Simulation summary

Formula  Symmetry  System  Functional  Remark  Result
AlVMoO7  Pnma  -  r2SCAN  -  highest phonon frequency 1093 cm-1; highest longitudinal phonon frequency at gamma 1093 cm-1; mean phonon frequency 437 cm-1; Debye temperature of the mean phonon frequency 838 K; widest phonon gap 75 cm-1; zero point energy 81.3 meV/atom
SrAuCuSi2  I-4m2  -0.8% uniaxial strain along [001]  r2SCAN  -  volume 19 Å³/atom
ZnGa2Al2 intermetallic  Ibam  -  r2SCAN  -  interband ε2 (0.5 eV) 121; interband ε2 (0.75 eV) 105; interband ε2 (1 eV) 94; interband ε2 (1.25 eV) 81; interband ε2 (1.5 eV) 51; interband ε2 (2 eV) 36
HfZr3Cu2  P4mm  -  r2SCAN+rVV10  -  density of states within about 0.2 eV of the Fermi level 0.528 states/eV per atom
Na2PtC2  P-3m1  at 300 K  r2SCAN  -  lattice thermal conductivity (a) 2.2 W/(m K); lattice thermal conductivity (b) 2.2 W/(m K); lattice thermal conductivity (c) 22 W/(m K)
Au3NbTe4 (gold niobium telluride)  Fmm2  -  HSE06  -  theoretical band gap 0.8 eV
orthorhombic YFeO3  Pnma  -  r2SCAN+U with spin-orbit coupling  -  canting angle 0.55 °; weak moment per magnetic atom 0.047 μB
ZnWN2  P63/mmc  -  r2SCAN+SOC  -  formation energy -0.4 eV/atom
CaNiIn4  Cmcm  -  r2SCAN  -  reflectance (450 nm) 62 %; reflectance (550 nm) 64 %; reflectance (633 nm) 66 %; reflectance (650 nm) 67 %
Ca2PdIn6 intermetallic  P-3m1  -  r2SCAN  -  plasma frequency 5.19 eV; rms Fermi velocity 7.67 ×10⁵ m/s; resistivity times mean free path 14.5 ×10⁻¹⁶ Ω m²; lowest plasma frequency 4.93 eV; highest plasma frequency 5.31 eV; resistivity times mean free path along best axis 14.0 ×10⁻¹⁶ Ω m²
MgCdIn2  P4/mmm  -  r2SCAN+rVV10  -  density 6.70 g/cm³; energy above competing phases 19 meV/atom; cohesive energy 2.17 eV/atom; states at Fermi level 0.38 per eV per atom
CuInTeS  I212121  (101) surface, ending in S over In, from the bulk band edges  HSE06  -  surface electron affinity 4.8 eV
Ba3Mg2Au4 intermetallic  C2/m  -  r2SCAN  -  mean Bader basin volume (Ba) 28.5 Å³; mean Bader basin volume (Mg) 9.3 Å³; mean Bader basin volume (Au) 39.8 Å³
Rb3Mg2US6 (rubidium magnesium uranium sulfide)  C2/m  -  r2SCAN+rVV10  -  formation energy -1.6 eV/atom
Sr8P5F  I-4  -  r2SCAN with spin–orbit coupling  -  undoped conductivity over relaxation time (a, 900 K) 0.00089 ×10¹⁸ per Ω m s; undoped conductivity over relaxation time (c, 900 K) 0.0019 ×10¹⁸ per Ω m s
CrMnSi4  P6222  -  r2SCAN  -  bulk modulus 194 GPa
Pd8P2Te  C2/m  -  r2SCAN  -  unscreened plasma energy of free electrons 3.48 eV; least unscreened plasma energy over polarisations 3.05 eV; lowest plasmon 16.73 eV; plasmonic quality −ε1/ε2 at 633 nm 0.35; sunlight absorbed by an opaque piece 40 %; daylight through a 10 nm film 32 %
Ca5Bi3F  I4/mcm  Bi on F's site, in the growth that favours it most  r2SCAN+rVV10 with HSE06 band edges  further charges may be stable  formation energy with Fermi level in mid gap 2.45 eV
Cu4Al3GaSe2Te6  P1  -  MACE-MPA-0 (machine-learned potential)  -  volume 27 Å³/atom
Ca9Sn3O2 (calcium tin oxide)  P-3m1  -  r2SCAN  -  shear modulus 43 GPa; Young's modulus 100 GPa
SnTe (tin telluride)  R3m  hole-type charge carriers  r2SCAN with spin–orbit coupling  The undoped crystal's own electrons and holes change the coefficient by 10 μV/K or more up to 10¹⁸ per cm³ at 300 K, up to 10¹⁹ at 600 K and up to 10²⁰ at 900 K, and the second set's often at heavier doping and lower temperature too. Those values hang on the gap, and on giving electrons and holes the same relaxation time. r2SCAN usually makes a gap too narrow. HSE06 gives these bands a gap of 0.23 eV  Seebeck coefficient at 300 K (doping 1e+20 per cm³) 78 μV/K; Seebeck coefficient at 300 K (doping 1e+21 per cm³) 37 μV/K
SrScAu  P4/nmm  -  r2SCAN  -  site moments (Sr) 0.05 μB; site moments (Sc) 0.17 μB
Y3AuAl3 intermetallic  C2/m  -  r2SCAN  -  bulk modulus 77 GPa
Fr2TlGaCl6 (francium thallium gallium chloride)  Fm-3m  -  r2SCAN with spin–orbit coupling  -  valence spin splitting 0.00 meV; valence spin splitting coefficient α 0.00 eV Å; conduction spin splitting 0.00 meV; conduction spin splitting coefficient α 0.00 eV Å